Computed values

## AgCu₄PtSn₂ in #25
PET-OMat-S (machine-learned potential) results
polycrystalline shear modulus in the Voigt-Reuss-Hill approximation: 36.96 GPa
Young's modulus (Voigt–Reuss–Hill average): 99.63 GPa
Poisson's ratio (Hill): 0.348
longitudinal sound speed in the polycrystalline material: 3.877 km s⁻¹
transverse acoustic velocity v_T in polycrystalline form: 1.872 km s⁻¹
Θ_D (elastic): 250.5 K

## BaAsH in P21/m
PBEsol+SOC results
polycrystalline shear modulus in the Voigt-Reuss-Hill approximation: 17.96 GPa
Young's modulus (Voigt–Reuss–Hill average): 45.48 GPa
Poisson's ratio (Hill): 0.266
longitudinal sound speed in the polycrystalline material: 3.458 km s⁻¹
transverse acoustic velocity v_T in polycrystalline form: 1.952 km s⁻¹